compound & symmetry & theory & result \\
\hline
triclinic Sb$_4$In$_2$Se$_7$SCl$_2$ & P1 & PBEsol & unit cell volume (Z = 1) 388.8 Å³ \\
tetragonal WMoO$_6$ & P4mm & PBE & unit cell volume 115.9 Å³; number of formula units Z 1 \\
monoclinic Au$_2$AlTe$_3$ & Cc & r2SCAN+rVV10 & unit cell volume 709.7 Å³; number of formula units Z 4 \\
tetragonal RbAuS$_2$ & P4/mbm & HSE06 & unit cell volume (8 atoms) 219.5 Å³ \\